Computed values

| crystal | space group | functional | remark | result |
|---|---|---|---|---|
| Ac<sub>2</sub>MgCoO<sub>6</sub> | Fm-3m | r2SCAN+U | - | cell volume V (Z = 4) 479.2 Å³; volume per atom 11.98 Å³ |
| TaPtSe<sub>4</sub> | P2/m | r2SCAN+rVV10 | - | unit-cell volume 137.5 Å³; number of atoms in the cell 6 |
| Ca<sub>2</sub>Ni<sub>4</sub>AgP<sub>3</sub> | P-4m2 | r2SCAN+rVV10 | - | unit-cell volume (Z = 1) 148.7 Å³ |
| D022 titanium trialuminide | I4/mmm | EAM (force field) | doubtful: it relaxed to a cell whose proportions differ from the given one's by over 8% | volume of the unit cell (Z = 2) 136.6 Å³ |
| Pb<sub>4</sub>V<sub>2</sub>O<sub>4</sub>(Se<sub>2</sub>O<sub>5</sub>)(SeO<sub>3</sub>)<sub>4</sub> | Fdd2 | MS2 | - | unit cell volume (Z = 8) 4044 Å³ |
| Ni2SnTe3 | P21 | r2SCAN | - | volume of the conventional unit cell (Z = 2) 256.6 Å³ |
| SrGa<sub>2</sub>As<sub>2</sub>O | R3m | r2SCANh | - | unit cell volume (hexagonal axes) 766.8 Å³; number of formula units Z 6 |
| Y<sub>2</sub>AlSi<sub>2</sub> | Immm | MACE-MPA-0 (machine-learned potential) | - | volume of the unit cell 203.9 Å³; number of atoms in the cell 10 |
| Pd<sub>2</sub>PtAu<sub>2</sub>Ag | Amm2 | PET-OMat-S (machine-learned potential) | - | unit cell volume 198.9 Å³; number of atoms in the cell 12 |
| Gd<sub>6</sub>Pt<sub>13</sub>Ga<sub>4</sub> | Im-3m | PBE+U | - | unit cell volume (Z = 2) 888.3 Å³ |
| KAg(OH)<sub>2</sub> | C2/m | HSE06 | - | unit-cell volume (12 atoms) 182.6 Å³ |
| K<sub>2</sub>Mn<sub>5</sub>O<sub>10</sub> | C2/m | r2SCAN+U | - | unit cell volume 390.7 Å³; number of formula units Z 2 |
| Th<sub>3</sub>Pd<sub>3</sub>Au | R-3 | PBE | - | cell volume (hexagonal axes, 42 atoms) 990.4 Å³; volume per atom 23.58 Å³ |
| dilanthanum triselenide (La<sub>2</sub>Se<sub>3</sub>) | R-3m | LDA | - | conventional cell volume (hexagonal axes, Z = 3) 470.0 Å³ |
| indium orthoarsenate (InAsO<sub>4</sub>) | Pnma | r2SCAN | - | cell volume (Z = 4) 321.4 Å³ |
| YSc<sub>2</sub>H<sub>3</sub>I<sub>6</sub> | Cm | r2SCAN+D3(BJ) | - | unit cell volume (24 atoms) 592.6 Å³; volume per atom 24.69 Å³ |
| K4Pt2S2TeSe | Cm | PET-OMAD-S (machine-learned potential) | - | unit cell volume 528.2 Å³; number of formula units Z 2 |
| Ag<sub>2</sub>BrI | C2/m | PBE | - | volume of the unit cell 652.0 Å³; number of formula units Z 6 |
| Ni<sub>3</sub>Sn<sub>4</sub> | C2/m | N12 | - | unit cell volume (14 atoms) 242.3 Å³; volume per atom 17.31 Å³ |
| Al4InP3Se3 | Pmm2 | r2SCAN | - | unit cell volume 260.3 Å³; number of formula units Z 1 |
| SrCaTi<sub>2</sub>O<sub>6</sub> | Cmcm | PBE | - | unit cell volume 474.3 Å³; number of formula units Z 4; volume per atom 11.86 Å³ |
| cubic perovskite MgRbF<sub>3</sub> | Pm-3m | PET-MAD-S 1.6+D3(BJ) (machine-learned potential) | - | volume of the conventional unit cell (Z = 1) 65.81 Å³ |
| Sc<sub>2</sub>FeGaC | P4/mmm | vdW-DF2 | - | unit cell volume (Z = 1) 79.54 Å³ |
| InGaP2 | P3m1 | LDA | - | unit cell volume 89.01 Å³; number of formula units Z 1 |
| Li2InN | Cmcm | PET-MAD-S 1.6 (machine-learned potential) | doubtful: it relaxed to a cell whose proportions differ from the given one's by over 8% | unit cell volume (16 atoms) 207.1 Å³ |
| defect chalcopyrite cadmium selenogallate | - | PBE | - | unit cell volume (14 atoms) 380.6 Å³ |
| CoNiP | P4/nmm | PBEsol | - | volume of the unit cell 64.88 Å³; number of formula units Z 2 |
| RuBiO<sub>3</sub> | Pm-3m | PET-OMat-S (machine-learned potential) | - | unit cell volume (5 atoms) 62.88 Å³; volume per atom 12.58 Å³ |
| niobium(II) oxide (NbO) | Pm-3m | rMS-RPBEl | - | unit-cell volume (6 atoms) 75.31 Å³ |
| MgAgPdZn | F-43m | r2SCAN | - | unit cell volume 249.2 Å³; number of atoms in the cell 16; volume per atom 15.58 Å³ |
| Co<sub>2</sub>InAsO<sub>6</sub> | R3 | PBE+U | - | volume of the conventional unit cell (hexagonal axes, Z = 3) 327.6 Å³ |
| Pt<sub>2</sub>SOTe<sub>2</sub> | Cm | r2SCAN+rVV10 | - | conventional cell volume (12 atoms) 223.8 Å³ |